## YPuO4 in P4/mmm, #123
r2SCAN meta-GGA results
distance to the convex hull: 39 meV per atom
cohesive energy of the solid: 6.60 eV per atom
theoretical density: 8.80 g cm⁻³
SOC-corrected formation energy: -3.527 eV per atom

## CdNiF6 in R-3
r2SCAN+U results
distance to the convex hull: 0.0 meV per atom
theoretical density: 4.83 g cm⁻³

## Rb3Sc2PuS6 in C2/m, #12
r2SCAN+rVV10 results
distance to the convex hull: 12 meV per atom
cohesive energy of the solid: 4.75 eV per atom
theoretical density: 4.26 g cm⁻³
SOC-corrected formation energy: -1.983 eV per atom

## RbCaInTe3 in Cmcm
r2SCAN+rVV10 results
distance to the convex hull: 40 meV per atom
cohesive energy of the solid: 3.40 eV per atom
theoretical density: 4.67 g cm⁻³
SOC-corrected formation energy: -1.194 eV per atom

## LiTi8O16 in P1
r2SCAN+U results
distance to the convex hull: 20 meV per atom
theoretical density: 4.07 g cm⁻³

## KCrF3 in I4/mcm
r2SCAN+U results
distance to the convex hull: 46 meV per atom
theoretical density: 3.35 g cm⁻³

## ZnAl2Br8 in C2/m, #12
r2SCAN+rVV10 results
distance to the convex hull: 21 meV per atom
cohesive energy of the solid: 3.07 eV per atom
theoretical density: 3.81 g cm⁻³

## wurtzite magnesium telluride in P63mc, #186
r2SCAN+rVV10 results
distance to the convex hull: 0.0 meV per atom
cohesive energy of the solid: 3.19 eV per atom
theoretical density: 3.77 g cm⁻³
SOC-corrected formation energy: -1.020 eV per atom
experimental value: density = 3.86 g/cm³ (hexagonal), formation enthalpy = -208 kJ/mol (wurtzite (B4), 298 K); MgTe (phase not stated): cohesive energy = 2.96 eV per atom (heats of formation)